## AtBr2F in #36
rVV10 results
unit cell volume: 462.6 Å³
number of formula units Z: 4